MnMgCl$_{4}$ in No. 166
functional: r2SCAN+U+rVV10
distance to the convex hull: 1 meV atom⁻¹
density ρ: 2.72 g/cc